First-principles data

[r2SCAN meta-GGA] BaCu2Cd(CN)6 in P1: conventional cell volume = 322.4 Å³, number of atoms in the cell = 16
[r2SCAN meta-GGA] rhombohedral Y2ZrNi9 in R-3m: conventional cell volume (hexagonal axes, Z = 3) = 493.9 Å³
[SevenNet-0 (machine-learned potential)] orthorhombic CaZr2Ir2 in Fmmm: conventional cell volume = 454.3 Å³, number of atoms in the cell = 20, volume per atom = 22.71 Å³
[r2SCAN meta-GGA] trigonal In3AlN3Sb in P3m1: conventional cell volume = 146.7 Å³, number of atoms in the cell = 8
[r²SCAN+rVV10] orthorhombic CsHgAuS2 in Cmme: conventional cell volume (Z = 4) = 562.4 Å³
[PBE+U] tetragonal Li2VF6 in P4_2/mnm: conventional cell volume = 198.5 Å³, number of atoms in the cell = 18, volume per atom = 11.03 Å³
[r²SCAN+rVV10] 1T-VCl2 in P-3m1: conventional cell volume (3 atoms) = 63.27 Å³
[PET-OMat-S (machine-learned potential)] cubic NbCo4Pt in F-43m: conventional cell volume (24 atoms) = 302.2 Å³
[DFT (PBE)] Ba2LaNbO6 in C2/m: conventional cell volume = 330.5 Å³, number of formula units Z = 2
[DFT (PBE)] hexagonal AlSn in P-6m2: conventional cell volume = 50.77 Å³, number of atoms in the cell = 2
[MS1] CsKLi2ZrTe4 in P2: conventional cell volume = 342.5 Å³, number of atoms in the cell = 9, volume per atom = 38.06 Å³
[DFT (PBEsol)] tetragonal WPd8 in I4/mmm: conventional cell volume (Z = 2) = 262.2 Å³
[PET-OMat-S (machine-learned potential)] hexagonal Pd6Si2Ge in P-6: conventional cell volume = 132.6 Å³, number of formula units Z = 1
[DFT (PBEsol)] rhombohedral Ta2W4Ru in R-3m: conventional cell volume (hexagonal axes, Z = 3) = 333.3 Å³
[WC] Heusler NbNi2Ga in Fm-3m: conventional cell volume (Z = 4) = 208.0 Å³
[DFT (PBEsol)] anatase-type ZrO2 in I4_1/amd: conventional cell volume (Z = 4) = 170.7 Å³